{"compound": "NbPtZn", "space_group": "P6_3/mmc", "method": "DFT-r2SCAN", "DOS at the Fermi level (SOC included) [per eV per atom]": 0.38, "atomisation energy per atom including spin-orbit effects [eV atom⁻¹]": 4.90}
{"compound": "Pd4SnSi3", "space_group": "Pm", "method": "DFT-r2SCAN", "DOS at the Fermi level (SOC included) [per eV per atom]": 0.26}